Formula, Symmetry, Theory, Result
cubic Zr3Ir, No. 223, DFT-PBEsol, conventional cell volume (8 atoms) 153.0 Å³; volume per atom 19.12 Å³
rhombohedral SrCO3 (strontium carbonate), No. 160, BEEF-vdW, conventional cell volume (hexagonal axes) 205.7 Å³; number of formula units Z 3
trigonal In4NP2As, No. 156, WC, conventional cell volume (8 atoms) 191.4 Å³
tetragonal LuIn2Al, No. 123, DFT-HSE06, conventional cell volume (4 atoms) 88.69 Å³
Ni2In, Cmcm, mBEEF, conventional cell volume (12 atoms) 160.7 Å³
orthorhombic WMo2Al, No. 40, LAK, conventional cell volume 251.9 Å³; number of atoms in the cell 16
Ti2Se, P63/mmc, HISS+SOC, conventional cell volume 101.9 Å³; number of formula units Z 2; volume per atom 16.99 Å³
cubic TiPdPtIn, No. 216, DFT (LDA), conventional cell volume 253.9 Å³; number of formula units Z 4
TlAlS2, C2/m, DFT-HSE06, conventional cell volume 443.0 Å³; number of formula units Z 4
tetragonal MgZn3Te4, No. 115, r2SCAN+rVV10, conventional cell volume (8 atoms) 235.0 Å³
orthorhombic Ca2SnO4 (dicalcium stannate), No. 55, DFT-r2SCAN, conventional cell volume 182.3 Å³; number of atoms in the cell 14
Sr, Fm-3m, SevenNet-l3i5 (machine-learned potential), conventional cell volume 219.2 Å³; number of atoms in the cell 4